## Pm-3m SrTl(100) on R3m GeTe(11-20)
r2SCAN+rVV10 results
remark: this method failed a lab check: work of separation
ideal work of separation (W_sep): 1.69 J/m²

## film of GaF₃(01-12) (R-3c) on TaON(100) (P2₁/c)
r2SCAN+rVV10 results
ideal work of separation (W_sep): 1.70 J/m²
shortest distance across the interface: 1.95 Å
interfacial dipole energy: 2.04 eV